Sc₃CoIn₂ (P4/mmm) by r2SCAN meta-GGA → minimum scandium–cobalt bond distance d_min 2.76 Å, minimum scandium–indium bond distance d_min 3.10 Å
LiPbPuO₅ (C2/c) by r²SCAN+U → minimum plutonium–oxygen bond distance d_min 1.86 Å, minimum lithium–oxygen bond distance d_min 1.99 Å, minimum lead–oxygen bond distance d_min 2.30 Å
ZrFe₄Ga₈ (I4/mmm) by r2SCAN meta-GGA → minimum iron–gallium bond distance d_min 2.51 Å, minimum zirconium–gallium bond distance d_min 2.90 Å
YAu2Bi (Fm-3m) by r2SCAN meta-GGA → minimum gold–bismuth bond distance d_min 3.10 Å, minimum yttrium–gold bond distance d_min 3.10 Å
Rb₂LiTiBr₆ (C2/m) by r²SCAN+U+rVV10 → minimum titanium–bromine bond distance d_min 2.58 Å, minimum lithium–bromine bond distance d_min 2.66 Å, minimum rubidium–bromine bond distance d_min 3.63 Å
LaTc₃O₁₂ (R3c) by r2SCAN meta-GGA → minimum technetium–oxygen bond distance d_min 1.68 Å, minimum lanthanum–oxygen bond distance d_min 2.44 Å
Au3In2Sb (Immm) by r2SCAN meta-GGA → minimum gold–indium bond distance d_min 2.82 Å, minimum gold–antimony bond distance d_min 2.84 Å
Bi₂CuRuO₆ (P2₁/c) by r2SCAN meta-GGA → minimum ruthenium–oxygen bond distance d_min 1.94 Å, minimum copper–oxygen bond distance d_min 1.95 Å, minimum bismuth–oxygen bond distance d_min 2.27 Å